{"formula": "RbP", "sg": "Pnma, no. 62", "xc": "r2SCAN+rVV10", "smallest phosphorus–phosphorus separation d_min [Å]": 2.29, "dNN(Rb–P) [Å]": 3.44}
{"formula": "Sc2TiIr3", "sg": "P4/mmm", "xc": "r²SCAN", "energy width ΔE of the hyperbolic window [eV]": 0.00, "mean interband ε″ (800–2500 nm)": 28}
{"formula": "BaSnV2O8", "sg": "C2/m", "xc": "r²SCAN", "εs": 11.2}
{"formula": "Y4Te3", "sg": "I-43d, no. 220", "xc": "r2SCAN+rVV10", "E_form [eV per atom]": -1.28}